Simulation summary

Task: estimate the SevenNet-0 (machine-learned potential) result for ReFe2Al (space group F-43m).
Answer: cell volume (16 atoms) 206.8 Å³

Task: estimate the hybrid DFT (HSE06) result for post-aragonite CaCO3 (space group Pmmn).
Answer: unit cell volume 108.2 Å³ and number of atoms in the cell 10

Q: What does r²SCAN+U give for monoclinic Li$_2$V$_2$(PO$_4$)$_3$?
A: The unit cell volume (Z = 4) is 880.1 Å³ and the volume per atom is 11.58 Å³.

Q: What does PET-OMAD-S (machine-learned potential) give for Cu2ZnZrSe4 (space group I-4)?
A: The cell volume V (Z = 2) is 359.6 Å³.

Q: What does DFT (r2SCAN) give for Cu4ZnHgGe2S2Se6 (space group Cm)?
A: The unit cell volume is 692.6 Å³, the number of formula units Z is 2 and the volume per atom is 21.64 Å³.

Q: What does hybrid DFT (HSE06) give for ordered In$_{0.2}$Al$_{0.8}$Sb (space group Cm, monoclinic)?
A: The unit cell volume (20 atoms) is 607.6 Å³.

Task: estimate the PET-OMat-S (machine-learned potential) result for CoNi$_2$Si$_6$ (space group Immm, orthorhombic).
Answer: conventional cell volume (Z = 2) 234.8 Å³

Task: estimate the DFT (r2SCAN) result for Ru$_3$O$_4$ (space group P2/m, monoclinic).
Answer: volume of the unit cell 843.9 Å³ and number of atoms in the cell 77

Q: What does r²SCAN+rVV10 give for Ba$_3$ThSe$_7$ (space group Imm2, orthorhombic)?
A: The volume of the unit cell (Z = 2) is 693.2 Å³.

Q: What does DFT (PBEsol) give for YScInN3 (space group C2/m)?
A: The volume of the conventional unit cell (24 atoms) is 305.5 Å³.

Q: What does vdW-DF3-opt1 give for Cd2HgSe3 (space group P3m1)?
A: The unit cell volume (6 atoms) is 171.2 Å³.

Q: What does r²SCAN+U give for CoHfO$_3$ (space group Pnma, orthorhombic)?
A: The cell volume V is 229.8 Å³ and the number of atoms in the cell is 20.

Task: estimate the r²SCAN+D3(BJ) result for C2H7N3Se2 (space group P-1).
Answer: conventional cell volume (28 atoms) 291.2 Å³ and volume per atom 10.40 Å³

Q: What does r²SCAN+rVV10 give for SnSc$_2$Se$_4$ (space group R-3m, rhombohedral)?
A: The unit cell volume (hexagonal axes) is 529.0 Å³ and the number of formula units Z is 3.

Task: estimate the MACE-MPA-0+D3(BJ) (machine-learned potential) result for Mg$_4$ZrTiO$_8$ (space group C2/m, monoclinic).
Answer: volume of the conventional unit cell 318.6 Å³, number of formula units Z 2 and volume per atom 11.38 Å³

Q: What does DFT (r2SCAN) give for RbAg$_3$S$_2$ (space group P-3m1, trigonal)?
A: The volume of the conventional unit cell is 173.8 Å³, the number of atoms in the cell is 6 and the volume per atom is 28.97 Å³.

Q: What does DFT (r2SCAN) give for h-MgO (space group P6$_3$/mmc, hexagonal)?
A: The cell volume is 43.76 Å³ and the number of atoms in the cell is 4.

Q: What does DFT (PBE) give for CdMgSSe (space group P3m1, trigonal)?
A: The cell volume V is 210.2 Å³, the number of formula units Z is 2 and the volume per atom is 26.28 Å³.

Q: What does r²SCAN+D4 give for Cs$_3$TeO$_3$F$_3$ (space group R3, rhombohedral)?
A: The unit cell volume (hexagonal axes, 30 atoms) is 642.1 Å³.

Q: What does DFT-LDA give for AgSnGaF6 (space group P3)?
A: The cell volume (9 atoms) is 108.3 Å³.

Task: estimate the DFT (r2SCAN) result for SiO$_2$ (space group Ibam, orthorhombic).
Answer: conventional cell volume 465.8 Å³ and number of atoms in the cell 36

Q: What does DFT (r2SCAN) give for Ac3AsS3 (space group R3c)?
A: The unit cell volume (hexagonal axes) is 1161 Å³, the number of formula units Z is 6 and the volume per atom is 27.64 Å³.

Task: estimate the WC result for MgZnHfO$_4$ (space group Cm, monoclinic).
Answer: unit cell volume 180.8 Å³ and number of formula units Z 2

Task: estimate the PET-MAD-S 1.6 (machine-learned potential) result for Hf$_2$TaN$_3$ (space group Immm, orthorhombic).
Answer: unit cell volume 135.6 Å³ and number of formula units Z 2

Task: estimate the DFT (PBEsol) result for FePt$_4$Pd$_3$ (space group I4/mmm, tetragonal).
Answer: unit cell volume (Z = 2) 231.5 Å³ and volume per atom 14.47 Å³

Task: estimate the DFT (r2SCAN) result for Ca$_2$Cu$_2$HfS$_5$ (space group C2/m, monoclinic).
Answer: unit cell volume (Z = 2) 386.0 Å³

Q: What does DFT (r2SCAN) give for MnPd$_{14}$Au (space group P4/mmm, tetragonal)?
A: The unit cell volume is 241.6 Å³ and the number of formula units Z is 1.

Task: estimate the GFN1-xTB (tight binding) result for SbB$_3$N$_4$ (space group Imm2, orthorhombic).
Answer: volume of the conventional unit cell (Z = 2) 214.3 Å³

Task: estimate the r²SCAN+U result for NiMnIn$_2$O$_6$ (space group P2$_1$/c, monoclinic).
Answer: unit cell volume (20 atoms) 208.2 Å³

Task: estimate the r²SCAN+rVV10 result for SnSO4 (space group Pnma).
Answer: unit cell volume 331.2 Å³, number of formula units Z 4 and volume per atom 13.80 Å³

Task: estimate the MACE-MPA-0 (machine-learned potential) result for Mn$_3$PtO (space group P-4m2, tetragonal) (remark: doubtful).
Answer: cell volume V (5 atoms) 76.65 Å³ and volume per atom 15.33 Å³

Q: What does WC give for Pb$_2$LaNbO$_6$ (space group P4/mmm, tetragonal)?
A: The cell volume is 159.7 Å³ and the number of formula units Z is 1.